Computed values

Ca3 Ga2 In1 Zn9 (Fmm2, orthorhombic)
functional: BEEF-vdW
remark: doubtful: it includes the strain energy of another functional's geometry
formation energy per atom: -0.2 eV atom⁻¹

Ac2 Be1 O4 (P2<sub>1</sub>/c, monoclinic)
functional: r2SCAN meta-GGA
formation energy per atom: -3.4 eV atom⁻¹

NaRh4Si3 (P4/mmm)
functional: r2SCAN meta-GGA
formation energy per atom: -0.7 eV atom⁻¹

Br2 F4 Ir1 Tl2 (C2/m, monoclinic)
functional: r²SCAN+rVV10
formation energy per atom: -1.4 eV atom⁻¹

Sc6NbIn5 (Cmmm)
functional: r2SCAN meta-GGA
formation energy per atom: -0.5 eV atom⁻¹

Ti4Co3Ni (R-3m)
functional: r2SCAN meta-GGA
formation energy per atom: -0.4 eV atom⁻¹

Ca3 Ge4 Ir2 (C2/m, monoclinic)
functional: r2SCAN meta-GGA
formation energy per atom: -0.7 eV atom⁻¹

Ag1 Ir1 S2 (R-3m, rhombohedral)
functional: PET-OMat-S (machine-learned potential)
formation energy per atom: -0.3 eV atom⁻¹